Computed values

- tetragonal Co<sub>2</sub>Ag [I4/mmm, No. 139]: GGA-PBEsol unit cell volume (6 atoms) 75.44 Å³
- orthorhombic TmGaO<sub>3</sub> [Pnma, No. 62]: HSEsol cell volume V 207.8 Å³, number of formula units Z 4, volume per atom 10.39 Å³
- cubic Ca<sub>2</sub>SiGeO<sub>6</sub> [Fm-3m, No. 225]: MACE-MPA-0 (machine-learned potential) unit cell volume 401.9 Å³, number of atoms in the cell 40
- YGaO2S [P4mm]: GGA-PBEsol volume of the unit cell (5 atoms) 76.14 Å³, volume per atom 15.23 Å³
- monoclinic Li<sub>4</sub>CdN<sub>2</sub> [C2/m, No. 12]: GGA-PBEsol unit cell volume 152.6 Å³, number of atoms in the cell 14
- Sr2Pa2O7 [Imma]: r²SCAN unit cell volume (Z = 4) 728.2 Å³, volume per atom 16.55 Å³
- Ni2SSe [P-4m2]: PET-OMat-S (machine-learned potential) unit cell volume (4 atoms) 69.14 Å³
- tetragonal CoNi<sub>2</sub>Ge [P4/mmm, No. 123]: r2SCAN+rVV10 (remark: doubtful) unit-cell volume 44.96 Å³, number of formula units Z 1, volume per atom 11.24 Å³